First-principles data

With r2SCAN, we obtain for HfNb2Mn3 (space group P4/mmm) a unit cell volume (6 atoms) of 87.54 Å³ and a volume per atom of 14.59 Å³.
With PBE, we obtain for zinc gallium sulfide (ZnGa2S4) (space group Aem2) a unit-cell volume (Z = 4) of 611.3 Å³.
With PBE+D3(BJ), we obtain for 1T-TiTe2 (space group P-3m1) a unit cell volume of 75.37 Å³ and a number of atoms in the cell of 3.
Calculations on silver sulfide (Ag2S) (space group Pn-3m) with PBE yield a unit cell volume of 161.3 Å³ and a number of formula units Z of 2.
With r2SCAN+rVV10, we obtain for UNi4Zn (space group F-43m) a unit cell volume (24 atoms) of 314.9 Å³.
Calculations on GaIn3As2P2 (space group Pmm2) with PBEsol yield a unit cell volume of 202.8 Å³ and a number of formula units Z of 1.
With r2SCAN+rVV10, we obtain for KIr2B2 (space group I4/mmm) a unit cell volume (Z = 2) of 178.7 Å³.
Calculations on molybdenum indium carbide (Mo2InC) (space group R3m) with AM05 yield a unit cell volume (hexagonal axes, 12 atoms) of 170.7 Å³.
With r2SCAN, we obtain for intermetallic WNi (space group P21/m) a cell volume of 52.20 Å³ and a number of formula units Z of 2.
Calculations on C6Br6 (space group P21/c) with HSE06+D3 yield a unit cell volume of 554.1 Å³ and a number of formula units Z of 2.
With r2SCAN+D3(BJ)-ATM, we obtain for SiGe3N4O2 (space group P1) a volume of the conventional unit cell (10 atoms) of 126.1 Å³.
Calculations on antiperovskite La3AlN (space group Pm-3m) with PBEsol yield a cell volume (Z = 1) of 126.9 Å³.
With PBE, we obtain for ZrMg2SiO6 (space group R3) a unit cell volume (hexagonal axes, Z = 3) of 308.2 Å³.
Calculations on ordered SnS0.5Se0.5 (space group P4/mmm) with PBE yield a unit cell volume of 105.7 Å³ and a number of atoms in the cell of 4.
With PBEsol, we obtain for intermetallic WPt4Al3 (space group P4/mmm) a unit cell volume (8 atoms) of 115.5 Å³.
Calculations on TaNbPd (space group P4/nmm) with LDA yield a volume of the unit cell (6 atoms) of 97.39 Å³ and a volume per atom of 16.23 Å³.
Calculations on RuTl2Cl2Br4 (space group C2/m) with PET-OMat-S (machine-learned potential) yield a cell volume (Z = 2) of 553.2 Å³.
With MACE-MPA-0+D3(BJ) (machine-learned potential), we obtain for hafnium zirconium oxide (HfZr3O8) (space group P1) a unit cell volume of 137.8 Å³, a number of formula units Z of 1 and a volume per atom of 11.49 Å³.
Calculations on cobalt silicide (Co4Si) (space group I4/m) with r2SCAN yield a unit cell volume (Z = 2) of 108.3 Å³.
With r2SCAN+D3(BJ), we obtain for aluminum tin oxide (Al2Sn4O11) (space group P-1) a unit cell volume of 210.4 Å³ and a number of atoms in the cell of 17.
Calculations on magnesium copper gallium germanide (Mg3CuGa3Ge2) (space group P-62m) with r2SCAN yield a volume of the conventional unit cell of 156.5 Å³, a number of atoms in the cell of 9 and a volume per atom of 17.39 Å³.
With PBE, we obtain for hexagonal Na3Sb a volume of the unit cell (8 atoms) of 237.6 Å³.
With r2SCAN, we obtain for intermetallic Pd2Au7 (space group P-31m) a unit-cell volume (Z = 1) of 152.1 Å³.
With r2SCAN, we obtain for lanthanum selenide (La2Se3) (space group R-3c) a cell volume V (hexagonal axes, 30 atoms) of 1010 Å³.